Calculated properties

| compound | symmetry | case | method | electronic specific heat coefficient C_el/T [mJ/(mol K²)] |
|---|---|---|---|---|
| hafnium cobalt selenide (Hf6CoSe2) | P-62m, #189 | ε_[1-100] = +1.6%, uniaxial | PBEsol+DMFT | 11.088 |
| TiPtPdZn intermetallic | I-4m2, #119 | - | PBEsol+DMFT | 2.596 |
| strontium cobalt nickel phosphide (SrCoNiP2) | I-4m2, #119 | (1 0 0)-oriented surface, 3.8 Å thick film | PBEsol+DMFT | 16.900 |
| Mo2Au intermetallic | Fmmm, #69 | - | PBEsol+DMFT | 6.351 |
| Ti3SnN | Cmcm | - | PBEsol+DMFT | 9.555 |
| HfRhIn5 intermetallic | P4/mmm, #123 | - | PBEsol+DMFT | 6.909 |
| barium zirconium palladium antimonide (BaZrPd2Sb2) | P-3m1, #164 | biaxially strained by +3% in the (0001) plane | PBEsol+DMFT | 5.400 |
| Heusler TiCo2Sn | Fm-3m, #225 | - | PBEsol+DMFT | 25.996 |
| nickel gallium telluride (Ni3GaTe2) | - | nanosheet, bilayer, one layer rotated by 180°, Te directly above Te | PBEsol+DMFT | 10.110 |
| MgY3Ir2RhZn2 | Amm2 | (010) surface, 6.2 Å film | PBEsol+DMFT | 11.772 |
| calcium cobalt germanide (CaCoGe) | P4/nmm, #129 | at 6 GPa | PBEsol+DMFT | 5.700 |
| TaWMoC3 | R3 | - | PBEsol+DMFT | 6.942 |
| FeCoAl2 intermetallic | Fm-3m, #225 | - | PBEsol+DMFT | 9.404 |
| Ni6Ga2N | Fm-3m | - | PBEsol+DMFT | 13.410 |
| CrNi5 intermetallic | Cmmm, #65 | - | PBEsol+DMFT | 44.502 |
| Zr2VZn | P4/mmm | - | PBEsol+DMFT | 30.988 |